First-principles data

hexagonal ZnBaGe (space group P6<sub>3</sub>/mmc, hexagonal), holes
functional: r2SCAN with spin–orbit coupling
remark: The undoped crystal's own electrons and holes change the coefficient by 10 μV/K or more up to 10²¹ per cm³ at 300 K, up to 10²¹ at 600 K and up to 10²¹ at 900 K, and the second set's often at heavier doping and lower temperature too. Those values, of which some even have their sign reversed, hang on the overlap, and on giving electrons and holes the same relaxation time. r2SCAN can close a real gap. HSE06 gives these bands no gap
(S²σ/τ)_max at T = 600 K: 1.7 ×10¹⁰ W/(m K² s)
(S²σ/τ)_max at T = 900 K: 5.7 ×10¹⁰ W/(m K² s)